Computed values

Within r²SCAN, NaTlO2 in R-3m (at 300 K) is found to have a phonon frequency below which 50% of the heat is carried of 60 cm^-1 and a phonon frequency below which 90% of the heat is carried of 182 cm^-1.
Within r²SCAN, orthorhombic bismuth triborate (remark: signs depend on the cell's orientation) is found to have a r33 (electronic contribution) of 0.22 pm/V, a r13 (electronic contribution) of -0.61 pm/V, a r23 (electronic contribution) of -0.45 pm/V, a r51 (electronic contribution) of -0.58 pm/V and a r42 (electronic contribution) of -0.43 pm/V.
lithium manganese(III) oxide in I41/a, #88 was studied in r2SCAN+U, where its bulk modulus equals 112 GPa.
Cu2InAlS4 in I-42m, #121 was studied in r²SCAN (remark: without LO-TO splitting), where its highest-frequency Γ mode without LO–TO splitting equals 451 cm^-1.
Within r2SCAN+U, LiNbO3-type manganese titanate is found to have a CBM effective mass of 3.40 mₑ.
Nb5B6 in Cmmm (at 300 K) was studied in r²SCAN (remark: metallic, and in good metals electrons carry most of the heat; the lattice part leaves out scattering by electrons, so may be too high), where its electron thermal conductivity ke at 300 K (WF law) equals 59 W/(m K), its lattice heat conductivity equals 110 W/(m K), its lattice thermal conductivity κl in the absence of isotopic disorder equals 110 W/(m K), its κph with boundary scattering for 100 nm grains equals 36 W/(m K), its lattice heat diffusivity equals 39 mm²/s, its isochoric heat capacity per unit volume equals 2.72 MJ/(m³ K) and its heat-capacity-weighted anharmonic phonon linewidth as a percentage of frequency equals 0.23.
TiCoMo in Imma, #74 was studied in MS-B86bl, where its electronic DOS in a window of about ±0.2 eV centered on the Fermi energy equals 1.225 states/eV per atom.
Within GGA-PBEsol, SrMgZn2F8 in Cmmm (+2.4% biaxial strain in the (001) plane) is found to have a lowest zone-center optical phonon frequency (negative if imaginary) of 61.97 cm^-1, an average high-frequency dielectric constant of 2.310 and a directionally averaged long-wavelength refractive index of 1.520.
Within HSE06 with spin–orbit coupling, free carriers (electrons) in Zn2MoO4(TeO3) in P21, #4 is found to have a maximum S²σ/τ at 300 K of 5.7 ×10¹⁰ W/(m K² s), a maximum S²σ/τ at 600 K of 11 ×10¹⁰ W/(m K² s) and a maximum S²σ/τ at 900 K of 12 ×10¹⁰ W/(m K² s).
Within r²SCAN, LaScCu2Si2 in P-3m1, #164 is found to have a formation enthalpy of -0.69 eV per atom.
Within r2SCAN with spin–orbit coupling, p-type conduction in La2AlN3 in C2/c, #15 is found to have a maximum S²σ/τ at 300 K of 13 ×10¹⁰ W/(m K² s), a maximum S²σ/τ at 600 K of 23 ×10¹⁰ W/(m K² s) and a maximum S²σ/τ at 900 K of 29 ×10¹⁰ W/(m K² s).
Within r²SCAN, CaRhSn3 in I4mm is found to have a calculated density of 6.645 g/cm3, an avg. NN distance rNN of 2.740 angstrom, a lattice parameter a of 4.752 angstrom, a unit-cell parameter c of 11.05 angstrom and a mean distance between the Sn site and its first-shell neighbors of 2.800 angstrom.
Within r²SCAN, Cu4SiP11 in P-4, #81 is found to have a calculated density of 3.75 g/cm3, a decomposition energy ΔEd (compound minus competing phases) of 56 meV per atom, a cohesive energy of 3.72 eV per atom and a density of states at the Fermi level of 0.36 per eV per atom.
BaRhIrO6 in P312, #149 (for T = 300 K) was studied in r²SCAN, where its frequency at which the normalised accumulated lattice thermal conductivity for 100 nm crystallites reaches 50% equals 67 cm^-1 and its frequency at which the normalised accumulated lattice thermal conductivity for 100 nm crystallites reaches 90% equals 252 cm^-1.
L21 MnPd2In (at 10 GPa) was studied in r²SCAN, where its lowest zone-center optical phonon frequency (negative if imaginary) equals 137.7 cm^-1.
ScRu4ZnGa2 in P4/mmm, #123 was studied in r²SCAN, where its atomic volume equals 14.2 Å³/atom.
Within GGA-PBEsol, TbCuAs2 in P4/nmm (+0.75% biaxial strain in the (001) plane) is found to have a (001) out-of-plane strain of -0.706 %.
FePS in P21/c, #14 was studied in r2SCAN with spin–orbit coupling (remark: The undoped crystal's own electrons and holes change the coefficient by 10 μV/K or more up to 10¹⁹ per cm³ at 600 K and up to 10²⁰ at 900 K, and the second set's often at heavier doping and lower temperature too. Those values, of which some even have their sign reversed, hang on the gap, and on giving electrons and holes the same relaxation time. r2SCAN usually makes a gap too narrow), where its Seebeck coefficient S of the undoped material at 600 K equals -40 μV/K and its Seebeck coefficient S of the undoped material at 900 K equals -66 μV/K.
Within r²SCAN, TaW2B4 in Immm (remark: with spin-orbit coupling) is found to have a decomposition energy ΔEd (compound minus competing phases) of 32 meV per atom.
Within r²SCAN, Ca2AuGa7 in P4mm, #99 is found to have a width of the photon-energy range with hyperbolic dispersion of 0.00 eV and an interband ε2 averaged over 800–2500 nm of 25.
La3NiGa3Ge2 in P-62m was studied in r²SCAN, where its unscreened intraband plasma energy equals 2.94 eV, its smallest eigenvalue of the unscreened plasma frequency tensor equals 2.86 eV, its lowest bulk plasmon energy equals 13.66 eV, its absorptance averaged over the solar spectrum in the opaque limit equals 45 %, its T_lum (film thickness 10 nm) equals 19 % and its width of the photon-energy range with hyperbolic dispersion equals 0.00 eV.
SrSnH6 in Fm-3m, #225 was studied in HSE (remark: without LO-TO splitting), where its highest-frequency Γ mode without LO–TO splitting equals 1841 cm^-1.
Within PBE0, Zr on the Sc site complexed with Mg on the Sc site (ZrSc–MgSc) in cubic scandium oxide is found to have an ε(+1/0) − Ev of 0.85 eV and an ε(0/−2) − Ev of 5.81 eV.
Within r²SCAN, La2PtGe3 in Fmmm is found to have an atomic volume of 23.3 Å³/atom.
Within r2SCAN+rVV10, Na2CaSi4 in R-3m, #166 is found to have a formation enthalpy of -0.18 eV per atom.
K2LiNpBr6 in P21/c was studied in r2SCAN+U, where its atomic volume equals 32.5 Å³/atom.
Within r2SCAN+U, MgFe(SeO4)2 in I-4m2, #119 is found to have a lattice vibrational free energy at 50 K of 72 meV per atom, a lattice vibrational free energy at 100 K of 70 meV per atom, a lattice vibrational free energy at 200 K of 59 meV per atom, a lattice vibrational free energy at 298 K of 41 meV per atom, a lattice vibrational free energy at 600 K of -48 meV per atom and a lattice vibrational free energy at 1000 K of -222 meV per atom.
Within r²SCAN, UHfN2 in R-3m, #166 is found to have a ρλ along the worst axis of 17.1 ×10⁻¹⁶ Ω m² and a transport spin polarization Pt of -14 %.
Zn2InPN4 (230) in Pmn21, #31 was studied in r²SCAN, where its E_surf equals 1.44 J m⁻².
Within r2SCAN+rVV10, Y2CdCl8 in C2/m is found to have a dNN(Cd–Cl) of 2.59 angstrom and a dNN(Y–Cl) of 2.63 angstrom.
Within r²SCAN, ZnAu2F8 in P21/c, #14 is found to have an elongation of the equilibrium morphology of 1.01, a flatness of the minimum-surface-energy crystal shape of 1.62, a dominant facet family's share of the equilibrium crystal shape (ECS) area of 34 %, a mean specific surface energy of the Wulff polyhedron of 0.316 J m⁻², an energy of formation for a particle 5 nanometres in size of -1.545 eV per atom and an equilibrium crystal shape (ECS) sphericity Ψ of 0.89.
Ca2Pd3Au in R-3m, #166 was studied in r²SCAN, where its imaginary dielectric function ε2 (interband only) at 0.5 eV equals 35, its imaginary dielectric function ε2 (interband only) at 0.75 eV equals 37, its imaginary dielectric function ε2 (interband only) at 1 eV equals 39, its imaginary dielectric function ε2 (interband only) at 1.25 eV equals 25, its imaginary dielectric function ε2 (interband only) at 1.5 eV equals 27 and its imaginary dielectric function ε2 (interband only) at 2 eV equals 15.